Computed values

1. CdGeN2 (I-42d): r2SCAN S_vib(50 K) 6.8 J/(mol K), S_vib(100 K) 22.8 J/(mol K), S_vib(200 K) 54.0 J/(mol K), S_vib(298 K) 80.4 J/(mol K), S_vib(600 K) 138.8 J/(mol K), S_vib(1000 K) 186.8 J/(mol K)
2. β-Nb2C (P-31m): r2SCAN with the coupling to phonons Sommerfeld constant from r2SCAN with any spin-orbit coupling correction included 3.30 mJ/(mol K²); vs observed: Nb2C (orthorhombic): Sommerfeld coefficient = 0.84 mJ/(mol K²) (low-temperature specific heat)
3. WTiAl10 (P312): PBEsol+DMFT electronic specific heat coefficient 16.16 mJ/(mol K²)
4. Sc2TiN (Immm): PBEsol+DMFT electronic specific heat coefficient 8.772 mJ/(mol K²)
5. AlRuW2 (Cmmm, No. 65): PBEsol+DMFT electronic specific heat coefficient 8.256 mJ/(mol K²)
6. Zr54Ca46 glass: r2SCAN (remark: a learned potential made the glass; the alloy has partly unmixed) S_vib(300 K) 4.99 k_B per atom, ZPE 22.6 meV/atom
7. Pt3WTi2 (P3m1, No. 156), under 12 GPa: PBEsol+DMFT electronic specific heat coefficient 21.480 mJ/(mol K²)
8. AgAu6Zn6 (P6/mmm): r2SCAN ΔE_hull 62 meV/atom, cohesive energy of the solid 2.63 eV per atom, Fermi-level density of states 0.27 per eV per atom, bare linear specific-heat coefficient γb 8.3 mJ/(mol K²), ρ 13.25 g/cm³, heat of formation with spin-orbit effects included -0.155 eV per atom
9. Re6Sr2S11 (R-3c, No. 167): r2SCAN S_vib(50 K) 55 J/(mol K), S_vib(100 K) 156 J/(mol K), S_vib(200 K) 361 J/(mol K), S_vib(298 K) 519 J/(mol K), S_vib(600 K) 828 J/(mol K), S_vib(1000 K) 1066 J/(mol K)
10. NiZrTiSi3 (Pm, No. 6): PBEsol+DMFT electronic specific heat coefficient 8.616 mJ/(mol K²)
11. MnMgSc4 (F-43m, No. 216), double counting: fixed, bands: r2scan, kelvin: 600: r2SCAN+DMFT at 600 K with a fixed double counting magnetic-ion share of the DMFT DOS at the gap edge where that share is smaller (0 if gapless or if a wide band sets the gap) 0.00 %, electronic heat capacity coefficient by DMFT 40.2 mJ/(mol K²)
12. Ru3Ba6O14 (P3, No. 143): r2SCAN S_vib(50 K) 90 J/(mol K), S_vib(100 K) 239 J/(mol K), S_vib(200 K) 483 J/(mol K), S_vib(298 K) 662 J/(mol K), S_vib(600 K) 1026 J/(mol K), S_vib(1000 K) 1309 J/(mol K)
13. Ga3PdNi2Sc3 (P-62m, No. 189): r2SCAN ΔE_hull 18 meV/atom, cohesive energy of the solid 4.51 eV per atom, Fermi-level density of states 0.60 per eV per atom, bare linear specific-heat coefficient γb 12.69 mJ/(mol K²), ρ 6.54 g/cm³
14. RuRh2MgO6 (R3, No. 146): r2SCAN S_vib(50 K) 6 J/(mol K), S_vib(100 K) 29 J/(mol K), S_vib(200 K) 95 J/(mol K), S_vib(298 K) 159 J/(mol K), S_vib(600 K) 306 J/(mol K), S_vib(1000 K) 427 J/(mol K)
15. ordered CuIn0.5Al0.5Se1.5S0.5 (P1, No. 1): r2SCAN S_vib(50 K) 19.2 J/(mol K), S_vib(100 K) 52.0 J/(mol K), S_vib(200 K) 104.0 J/(mol K), S_vib(298 K) 139.6 J/(mol K), S_vib(600 K) 206.4 J/(mol K), S_vib(1000 K) 256.8 J/(mol K)
16. B2 RuV: PBEsol+DMFT electronic specific heat coefficient 10.092 mJ/(mol K²)
17. gamma-cobalt orthosilicate (Co2SiO4): r2SCAN+U S_vib(50 K) 2.8 J/(mol K), S_vib(100 K) 18.9 J/(mol K), S_vib(200 K) 65.1 J/(mol K), S_vib(298 K) 108.5 J/(mol K), S_vib(600 K) 208.6 J/(mol K), S_vib(1000 K) 291.9 J/(mol K); vs observed: Co2SiO4 (olivine, Pnma): standard entropy = 142.6 J/(mol K) (298.15 K)
18. Ag2CaGe (P4/nmm, No. 129): r2SCAN ΔE_hull 67 meV/atom, cohesive energy of the solid 3.26 eV per atom, Fermi-level density of states 0.06 per eV per atom, bare linear specific-heat coefficient γb 0.60 mJ/(mol K²), ρ 6.03 g/cm³
19. GaMn (R-3m, No. 166): r2SCAN ΔE_hull 67 meV/atom, cohesive energy of the solid 3.20 eV per atom, Fermi-level density of states 0.54 per eV per atom, bare linear specific-heat coefficient γb 2.54 mJ/(mol K²), ρ 7.10 g/cm³
20. GaZn2Ca8 (C2/m, No. 12): r2SCAN ΔE_hull 27 meV/atom, cohesive energy of the solid 2.22 eV per atom, Fermi-level density of states 0.59 per eV per atom, bare linear specific-heat coefficient γb 15.3 mJ/(mol K²), ρ 2.48 g/cm³
21. AlCoRuHf (F-43m, No. 216): PBEsol+DMFT electronic specific heat coefficient 0.660 mJ/(mol K²)
22. SrMnGaP (P4/nmm): r2SCAN+rVV10 ΔE_hull 124 meV/atom, cohesive energy of the solid 3.72 eV per atom, Fermi-level density of states 0.43 per eV per atom, bare linear specific-heat coefficient γb 4.08 mJ/(mol K²), ρ 4.58 g/cm³
23. Pt2Co3Cu3 (R-3m), 2 + 2 superlattice: PBEsol+DMFT electronic specific heat coefficient 101.52 mJ/(mol K²)
24. Fe2CeGeN (Cmcm, No. 63): r2SCAN ΔE_hull 20 meV/atom, cohesive energy of the solid 5.09 eV per atom, Fermi-level density of states 0.61 per eV per atom, bare linear specific-heat coefficient γb 7.20 mJ/(mol K²), ρ 7.55 g/cm³